Simulation summary

monoclinic Li2Pb3US6 [C2/m]
functional: r2SCAN meta-GGA
mean atomic volume: 23.9 Å^3/atom